DFT results

With r²SCAN+U shifted to the HSE06 gap, we obtain for B4Co3O12Pa (C2) a theoretical onset above band gap of 0.01 eV, an onset of direct absorption at 10 per μm of 2.94 eV, a direct absorption at 589 nm of 6.0 per μm and an efficiency of an ideal solar cell 0.5 μm thick by direct absorption of 22.2 %.

With r²SCAN+U shifted to the HSE06 gap, we obtain for B7Fe3O14 (Cc) a theoretical onset above band gap of 1.48 eV, an onset of direct absorption at 10 per μm of 3.83 eV, a direct absorption at 589 nm of 0.00 per μm and an efficiency of an ideal solar cell 0.5 μm thick by direct absorption of 1.8 %.

With r²SCAN shifted to the HSE06 gap, we obtain for Na6PtF12 (sodium platinum fluoride) (P-1) a theoretical onset above band gap of 0.02 eV, an onset of direct absorption at 10 per μm of 2.16 eV, a direct absorption at 589 nm of 0.00 per μm and an efficiency of an ideal solar cell 0.5 μm thick by direct absorption of 18.3 %.

With r²SCAN shifted to the HSE06 gap, we obtain for CaMgPuO6 (P-31c) a theoretical onset above band gap of 0.08 eV, an onset of direct absorption at 10 per μm of 2.52 eV, a direct absorption at 589 nm of 0.00 per μm and an efficiency of an ideal solar cell 0.5 μm thick by direct absorption of 14.3 %.

With r²SCAN+rVV10 shifted to the HSE06 gap, we obtain for CsNpS2 (cesium neptunium sulfide) (P63/mmc) a theoretical onset above band gap of 0.04 eV, an onset of direct absorption at 10 per μm of 1.77 eV, a direct absorption at 589 nm of 23 per μm and an efficiency of an ideal solar cell 0.5 μm thick by direct absorption of 31.5 %.

With r²SCAN+rVV10 shifted to the HSE06 gap, we obtain for C10H12S3 (C2/m) a theoretical onset above band gap of 0.04 eV, an onset of direct absorption at 10 per μm of 2.75 eV, a direct absorption at 589 nm of 0.00 per μm and an efficiency of an ideal solar cell 0.5 μm thick by direct absorption of 7.1 %.

Calculations on Ca2MnPtO6 (calcium manganese platinum oxide) (C2/m) with r²SCAN+U shifted to the HSE06 gap yield a theoretical onset above band gap of 0.33 eV, an onset of direct absorption at 10 per μm of 2.12 eV, a direct absorption at 589 nm of 9.2 per μm and an efficiency of an ideal solar cell 0.5 μm thick by direct absorption of 21.4 %.

With r²SCAN+rVV10 shifted to the HSE06 gap, we obtain for CsTl2PuI6 (cesium thallium plutonium iodide) (P1) a theoretical onset above band gap of 0.56 eV, an onset of direct absorption at 10 per μm of 4.69 eV, a direct absorption at 589 nm of 0.00 per μm and an efficiency of an ideal solar cell 0.5 μm thick by direct absorption of 4.1 %.

With r²SCAN shifted to the HSE06 gap, we obtain for EuEr2S4 (Pnma) (remark: 4f levels left out) a theoretical onset above band gap of 0.00 eV, an onset of direct absorption at 10 per μm of 2.70 eV, a direct absorption at 589 nm of 7.7 per μm and an efficiency of an ideal solar cell 0.5 μm thick by direct absorption of 29.7 %.

Calculations on K3NaZn2Ge2 (Pm) with r²SCAN shifted to the HSE06 gap yield a theoretical onset above band gap of 0.44 eV, an onset of direct absorption at 10 per μm of 1.91 eV, a direct absorption at 589 nm of 29 per μm and an efficiency of an ideal solar cell 0.5 μm thick by direct absorption of 12.9 %.

Calculations on Cs3Ca2USe6 (cesium calcium uranium selenide) (C2/m) with r²SCAN+rVV10 shifted to the HSE06 gap yield a theoretical onset above band gap of 0.38 eV, an onset of direct absorption at 10 per μm of 2.90 eV, a direct absorption at 589 nm of 0.00 per μm and an efficiency of an ideal solar cell 0.5 μm thick by direct absorption of 7.0 %.

Calculations on Cs2(O2)Cl (C2/m) with r²SCAN+rVV10 shifted to the HSE06 gap yield a theoretical onset above band gap of 0.19 eV, an onset of direct absorption at 10 per μm of 5.42 eV, a direct absorption at 589 nm of 0.00 per μm and an efficiency of an ideal solar cell 0.5 μm thick by direct absorption of 2.0 %.

With r²SCAN+U shifted to the HSE06 gap, we obtain for FeMgO14P4V (P1) a theoretical onset above band gap of 0.04 eV, an onset of direct absorption at 10 per μm of 4.68 eV, a direct absorption at 589 nm of 0.00 per μm and an efficiency of an ideal solar cell 0.5 μm thick by direct absorption of 9.4 %.

With r²SCAN+rVV10 shifted to the HSE06 gap, we obtain for Cs2Y2NpSe6 (cesium yttrium neptunium selenide) (C2/m) a theoretical onset above band gap of 0.28 eV, an onset of direct absorption at 10 per μm of 3.17 eV, a direct absorption at 589 nm of 0.00 per μm and an efficiency of an ideal solar cell 0.5 μm thick by direct absorption of 7.0 %.

Calculations on CrF4 (chromium fluoride) (P21/c) with r²SCAN+U+rVV10 shifted to the HSE06 gap yield a theoretical onset above band gap of 0.16 eV, an onset of direct absorption at 10 per μm of 4.54 eV, a direct absorption at 589 nm of 0.00 per μm and an efficiency of an ideal solar cell 0.5 μm thick by direct absorption of 4.8 %.

With r²SCAN+rVV10 shifted to the HSE06 gap, we obtain for C18H9N5 (P-1) a theoretical onset above band gap of 0.08 eV, an onset of direct absorption at 10 per μm of 2.30 eV and a direct absorption at 589 nm of 0.00 per μm.

Calculations on NaSrAs (Pnma) with r²SCAN+rVV10 shifted to the HSE06 gap yield a theoretical onset above band gap of 0.11 eV, an onset of direct absorption at 10 per μm of 2.40 eV, a direct absorption at 589 nm of 3.1 per μm and an efficiency of an ideal solar cell 0.5 μm thick by direct absorption of 24.6 %.

With r²SCAN+U shifted to the HSE06 gap, we obtain for EuFeO7P2 (P-1) a theoretical onset above band gap of 0.01 eV, an onset of direct absorption at 10 per μm of 2.32 eV, a direct absorption at 589 nm of 0.00 per μm and an efficiency of an ideal solar cell 0.5 μm thick by direct absorption of 15.2 %.

With r²SCAN+rVV10 shifted to the HSE06 gap, we obtain for FP5Sr8 (I-4) a theoretical onset above band gap of 0.28 eV, an onset of direct absorption at 10 per μm of 2.64 eV, a direct absorption at 589 nm of 2.4 per μm and an efficiency of an ideal solar cell 0.5 μm thick by direct absorption of 22.2 %.

Calculations on RbLiZrSe3 (rubidium lithium zirconium selenide) (P21/m) with r²SCAN+rVV10 shifted to the HSE06 gap yield a theoretical onset above band gap of 0.23 eV and an efficiency of an ideal solar cell 0.5 μm thick by direct absorption of 21.3 %.

Calculations on Na3NdTm2Te6 (C2/m) with r²SCAN+rVV10 shifted to the HSE06 gap (remark: 4f levels left out) yield a theoretical onset above band gap of 1.05 eV, an onset of direct absorption at 10 per μm of 2.93 eV, a direct absorption at 589 nm of 0.00 per μm and an efficiency of an ideal solar cell 0.5 μm thick by direct absorption of 4.6 %.

Calculations on ZnRhF6 (zinc rhodium fluoride) (P-31c) with r²SCAN shifted to the HSE06 gap yield a theoretical onset above band gap of 0.04 eV, an onset of direct absorption at 10 per μm of 3.37 eV, a direct absorption at 589 nm of 0.00 per μm and an efficiency of an ideal solar cell 0.5 μm thick by direct absorption of 7.9 %.

Calculations on Ag2AsGaSe4 (I-4) with r²SCAN+rVV10 shifted to the HSE06 gap yield a theoretical onset above band gap of 0.32 eV, an onset of direct absorption at 10 per μm of 1.87 eV, a direct absorption at 589 nm of 29 per μm and an efficiency of an ideal solar cell 0.5 μm thick by direct absorption of 22.0 %.

Calculations on SrBi2S4 (strontium bismuth sulfide) (Pnma) with r²SCAN+rVV10 shifted to the HSE06 gap yield a theoretical onset above band gap of 0.16 eV, an onset of direct absorption at 10 per μm of 2.66 eV, a direct absorption at 589 nm of 0.00 per μm and an efficiency of an ideal solar cell 0.5 μm thick by direct absorption of 14.5 %.